With r2SCAN with HSE06 band edges, we obtain for In3Ru on amorphous ZrO2 (remark: a learned potential made the glass; doubtful) a hole injection barrier of 3.945 eV.